Simulation summary

Calculations on ScPO4 in P63mc with DFT-r2SCAN (remark: without LO-TO splitting) yield a maximum zone-center phonon frequency (no LO-TO splitting) of 1195 cm⁻¹.
With DFT-r2SCAN, we obtain for Cs2Co3S4 in Ibam a C44 of 20.1 GPa, a C55 of 19.6 GPa and a C66 of 25.2 GPa.
With DFT-r2SCAN, we obtain for Co3 Sn7 in Im-3m, no. 229 a net magnetization of 0.0 μ_B/atom.
Calculations on ordered BaSr0.5Ca0.5Sb in P-4m2, no. 115 with WC (remark: doubtful: the average over energy may be far from the value at the Fermi level itself, and can even change the other way) yield an electronic density of states near the Fermi level (within about 0.2 eV) of 1.706 states/eV per atom.
With r²SCAN+U, we obtain for O24 P7 V4 in P-1, no. 2 a depth of the other spin channel's band edge below the valence band maximum of 1.73 eV and a CBM offset between the two spin channels of 1.15 eV.
Calculations on Hg2Cd2ZnSe5 in I-4m2 with r²SCAN+rVV10 yield a bulk modulus of 55 GPa.
With r²SCAN with HSE06 band edges, we obtain for a substitutional C impurity at the O site (C(O)) in cubic yttrium oxide (remark: further charges may be stable) a transition level (4+/3+) above Ev of 2.42 eV, a transition level (4+/3+) below Ec of 3.23 eV, a triple donor level (3+/2+) above Ev of 2.42 eV, a triple donor level (3+/2+) below Ec of 3.23 eV, a transition level (2+/0) above Ev of 2.97 eV and a transition level (2+/0) below Ec of 2.68 eV.
Calculations on Al6 O1 in P3m1, no. 156 with r²SCAN+rVV10 yield a shear modulus of elasticity of 55 GPa and an E of 140 GPa.
With DFT-r2SCAN, we obtain for Sr2Rh3PdSb4 in P-4m2 a bare conduction-electron plasma energy Ep of 4.21 eV, a lowest of the three principal unscreened plasma energies of 2.85 eV, a lowest bulk plasmon energy of 14.27 eV, a plasmonic quality factor −ε1/ε2 at 633 nm of 0.48, an opaque-surface solar absorptance α_sol of 41 % and a visible light transmittance of a 10 nm film of 48 %.
With r²SCAN+rVV10, we obtain for the (0001) F1 H1 O1 V1 surface in R3m, no. 160 (remark: may be polar) a γ_surf of 0.5 J m-2.
With r²SCAN+rVV10 with HSE06 band edges, we obtain for δ-NbN(100)/ScTaO4(010) (remark: this method failed a lab check: a barrier's change between two metals on one substrate) an n-type Schottky barrier of 0.824 eV and a p-type Schottky barrier of 4.97 eV.
Calculations on Ag1 Cl6 Cr1 Tl2 in C2/m, no. 12 with DFT-HSE06 yield a maximum magnitude of the atomic-sphere moment μ(Cr) of 2.78 Bohr magnetons.